DFT results

ScInAl₂N₄ (P2/m)
functional: DFT (r2SCAN)
lowest optical phonon frequency at Γ (imaginary shown as negative): 156.1 cm-1
isotropic average of the lattice thermal conductivity tensor at room temperature: 14.62 W/m·K
directionally averaged lattice thermal conductivity at room temperature without isotope scattering: 14.64 W/m·K

TiCoIr2 (P4/mmm)
functional: DFT (r2SCAN)
minimum cobalt–iridium bond distance d_min: 2.65 Å
minimum titanium–iridium bond distance d_min: 2.65 Å

Ba₂Au₆ZnSi (Fm3̄m)
functional: DFT (r2SCAN)
Ba 5p PDOS per atom integrated over occupied states: 6.0
centroid of the occupied Ba 5p PDOS (EF = 0): -14.04 eV
Au 5d PDOS per atom integrated over occupied states: 9.8
centroid of the occupied Au 5d PDOS (EF = 0): -4.47 eV
Zn 3d PDOS per atom integrated over occupied states: 9.9
centroid of the occupied Zn 3d PDOS (EF = 0): -7.65 eV

La₂Ir₃NiP₄ (P4̄m2), +2.4% shear strain between [110] and [001]
functional: DFT (r2SCAN)
remark: doubtful: the cells may differ in a second way, such as a distortion that only some of them made, so their differences needn't come from the stated change
density of states within about 0.2 eV of the Fermi energy: 0.537 states/eV per atom
strain energy Es: 2.291 meV/atom
τ: 2.061 GPa